Calculated properties

[r2SCAN] monoclinic Ba2Sr3Au2 in No. 12: elastic stiffness constant C11 = 24.6 GPa, elastic stiffness constant C12 = 11.7 GPa, elastic stiffness constant C13 = 9.5 GPa, elastic stiffness constant C22 = 36.0 GPa, elastic stiffness constant C23 = 11.0 GPa, elastic stiffness constant C33 = 28.8 GPa
[r2SCAN] monoclinic Hg7P6Br4 in No. 14: elastic stiffness constant C46 = 0.8 GPa
[r²SCAN+rVV10] triclinic TcO2F3 in No. 2: elastic stiffness constant C45 = 2.3 GPa, elastic stiffness constant C46 = -0.6 GPa, elastic stiffness constant C56 = -1.9 GPa
[r2SCAN] rhombohedral Mg3Rh3As in No. 166: elastic stiffness constant C11 = 218 GPa, elastic stiffness constant C12 = 95.6 GPa, elastic stiffness constant C13 = 76.4 GPa, elastic stiffness constant C33 = 183 GPa, elastic stiffness constant C44 = 51.9 GPa, elastic stiffness constant C14 = 5.4 GPa
[r2SCAN] cubic Gd2O3 in No. 206: elastic stiffness constant C11 = 206 GPa, elastic stiffness constant C12 = 109 GPa, elastic stiffness constant C44 = 66.7 GPa
[r2SCAN] Ba3Pd4As4 in Pmmm: elastic stiffness constant C44 = 34.6 GPa, elastic stiffness constant C55 = 31.7 GPa, elastic stiffness constant C66 = 34.1 GPa
[r²SCAN+U] orthorhombic CaTi2O4 in No. 63: elastic stiffness constant C44 = 99.7 GPa, elastic stiffness constant C55 = 86.9 GPa, elastic stiffness constant C66 = 138 GPa
[r2SCAN] orthorhombic La3Ni6Zn5 in No. 71: elastic stiffness constant C11 = 165 GPa, elastic stiffness constant C12 = 67.5 GPa, elastic stiffness constant C13 = 85.1 GPa, elastic stiffness constant C22 = 114 GPa, elastic stiffness constant C23 = 63.6 GPa, elastic stiffness constant C33 = 132 GPa
[r²SCAN+rVV10] orthorhombic BaAg2SnSe4 in No. 23: elastic stiffness constant C44 = 13.4 GPa, elastic stiffness constant C55 = 15.3 GPa, elastic stiffness constant C66 = 19.4 GPa
[r²SCAN+rVV10] monoclinic C6H16Br4N2Pb in No. 14: elastic stiffness constant C11 = 21.1 GPa, elastic stiffness constant C12 = 9.3 GPa, elastic stiffness constant C13 = 12.4 GPa, elastic stiffness constant C22 = 19.2 GPa, elastic stiffness constant C23 = 12.9 GPa, elastic stiffness constant C33 = 22.8 GPa
[r²SCAN+rVV10] KGd2CuSe4 in Cmcm: elastic stiffness constant C11 = 105 GPa, elastic stiffness constant C12 = 31.9 GPa, elastic stiffness constant C13 = 24.6 GPa, elastic stiffness constant C22 = 71.0 GPa, elastic stiffness constant C23 = 36.7 GPa, elastic stiffness constant C33 = 90.2 GPa
[r²SCAN+U] Ni3OF5 in P1: elastic stiffness constant C24 = -19.6 GPa, elastic stiffness constant C25 = 0.3 GPa, elastic stiffness constant C26 = -0.2 GPa, elastic stiffness constant C34 = -20.1 GPa, elastic stiffness constant C35 = 0.5 GPa, elastic stiffness constant C36 = 0.1 GPa
[r2SCAN] orthorhombic CaHfO3 in No. 62: elastic stiffness constant C11 = 325 GPa, elastic stiffness constant C12 = 91.4 GPa, elastic stiffness constant C13 = 124 GPa, elastic stiffness constant C22 = 316 GPa, elastic stiffness constant C23 = 89.8 GPa, elastic stiffness constant C33 = 282 GPa
[r²SCAN+U] triclinic V2O2F3 in No. 2: elastic stiffness constant C24 = -6.0 GPa, elastic stiffness constant C25 = -1.7 GPa, elastic stiffness constant C26 = 0.2 GPa, elastic stiffness constant C34 = -21.0 GPa, elastic stiffness constant C35 = 10.7 GPa, elastic stiffness constant C36 = -2.7 GPa
[r2SCAN] hexagonal Mg3Rh3Zn2B in No. 189: elastic stiffness constant C11 = 218 GPa, elastic stiffness constant C12 = 110 GPa, elastic stiffness constant C13 = 71.2 GPa, elastic stiffness constant C33 = 245 GPa, elastic stiffness constant C44 = 72.2 GPa
[r²SCAN+U] monoclinic Sc2V4O9 in No. 13: elastic stiffness constant C46 = -5.6 GPa
[r2SCAN] tetragonal MgVSn4 in No. 140: elastic stiffness constant C11 = 107 GPa, elastic stiffness constant C12 = 40.9 GPa, elastic stiffness constant C13 = 38.8 GPa, elastic stiffness constant C33 = 114 GPa, elastic stiffness constant C44 = 32.5 GPa, elastic stiffness constant C66 = 34.7 GPa
[r²SCAN+rVV10] C6H16Cl6N4O4Re in P-1: elastic stiffness constant C44 = 10.3 GPa, elastic stiffness constant C55 = 10.5 GPa, elastic stiffness constant C66 = 10.0 GPa, elastic stiffness constant C14 = -1.4 GPa, elastic stiffness constant C15 = -8.8 GPa, elastic stiffness constant C16 = -1.9 GPa
[r2SCAN] monoclinic Er2Fe2Si2C in No. 12: elastic stiffness constant C46 = -0.7 GPa
[r2SCAN] CuZn2AlSe4 in I-42m: elastic stiffness constant C11 = 93.8 GPa, elastic stiffness constant C12 = 54.7 GPa, elastic stiffness constant C13 = 56.4 GPa, elastic stiffness constant C33 = 94.6 GPa, elastic stiffness constant C44 = 42.4 GPa, elastic stiffness constant C66 = 41.9 GPa
[r2SCAN] tetragonal Fe4AgAl5 in No. 123: elastic stiffness constant C11 = 183 GPa, elastic stiffness constant C12 = 76.8 GPa, elastic stiffness constant C13 = 87.0 GPa, elastic stiffness constant C33 = 187 GPa, elastic stiffness constant C44 = 101 GPa, elastic stiffness constant C66 = 133 GPa
[r²SCAN+U] orthorhombic ZnFeGaO4 in No. 74: elastic stiffness constant C44 = 103 GPa, elastic stiffness constant C55 = 107 GPa, elastic stiffness constant C66 = 53.3 GPa
[r2SCAN] La2Rh2Al in C2/c: elastic stiffness constant C11 = 114 GPa, elastic stiffness constant C12 = 70.1 GPa, elastic stiffness constant C13 = 70.4 GPa, elastic stiffness constant C22 = 105 GPa, elastic stiffness constant C23 = 87.7 GPa, elastic stiffness constant C33 = 123 GPa
[r2SCAN] orthorhombic Sr2Ni2Ir in No. 71: elastic stiffness constant C44 = 27.8 GPa, elastic stiffness constant C55 = 17.5 GPa, elastic stiffness constant C66 = 49.7 GPa